Formula & Space group & Method & Unit cell volume (hexagonal axes, 39 atoms) [Å³] \\
\hline
Sr$_{3}$Mn$_{2}$O$_{8}$ & R-3m & r2SCAN+U & 534.7 \\